Simulation summary

MgCd2ZnTe4 (space group I-4); AMSET without the carriers' screening of phonons (r2SCAN's bands fitted to HSE06's, with spin-orbit coupling); mobility of holes at 900 K by AMSET: 13 cm²/(V s); peak power factor with holes at 900 K by AMSET: 14.1 μW/(cm K²); Seebeck coefficient with 10¹⁹ holes per cm³ at 900 K by AMSET: 444 μV/K; peak figure of merit with holes at 900 K for an assumed lattice: 0.78; mobility of holes at 900 K by AMSET along the second-best axis: 13 cm²/(V s); rate at which polar phonons scatter holes in the pure crystal at 900 K: 185.4 per ps